With DFT (r2SCAN), we obtain for Mg₃Au (P3̄c1) a unit-cell volume (24 atoms) of 477.4 Å³.

Calculations on ReAu₃Cu (C2/c) with DFT (r2SCAN) (remark: doubtful) yield a volume of the unit cell of 321.3 Å³ and a number of formula units Z of 4.

With DFT (LDA), we obtain for NaKPdC₂ (P3m1) a unit cell volume (Z = 1) of 99.91 Å³.

Calculations on orthorhombic perovskite strontium plumbate with DFT (r2SCAN) yield a cell volume V of 295.2 Å³ and a number of atoms in the cell of 20.

With r²SCAN+U, we obtain for orthopyroxene-type manganese metagermanate a unit cell volume (80 atoms) of 982.4 Å³ and a volume per atom of 12.28 Å³.

Calculations on NdNiBi (F-43m) with LDA+U yield a volume of the unit cell (Z = 4) of 281.3 Å³.

Calculations on C₂H₅Cl₅GaP₅ (P2₁/c) with r²SCAN+rVV10 yield a conventional cell volume of 1357 Å³ and a number of atoms in the cell of 72.

With r²SCAN+rVV10, we obtain for RbIn₂PaBr₈ (P2/m) a unit cell volume (Z = 1) of 450.1 Å³ and a volume per atom of 37.51 Å³.

With PET-OMAD-S+D3(BJ) (machine-learned potential), we obtain for Zn₂SnSiN₄ (Pc) a volume of the unit cell of 184.5 Å³, a number of atoms in the cell of 16 and a volume per atom of 11.53 Å³.

With hybrid DFT (HSE06), we obtain for LaLu2Cu (P4mm) a unit cell volume of 111.0 Å³ and a number of formula units Z of 1.

With DFT (PBEsol), we obtain for In₂Al₃As₄Sb (I4̄m2) a cell volume V (20 atoms) of 523.2 Å³.

Calculations on Cs₂P₃ (Fmmm) with vdW-DF3-opt1 yield a volume of the unit cell (Z = 8) of 1365 Å³.